Computed values

formula & space group & method & interband ε2 (3 eV) & interband ε2 (5 eV) \\
\hline
Sr$_2$ZrPt$_7$Ge$_3$ & No. 119 & r²SCAN & 13 & 7.7 \\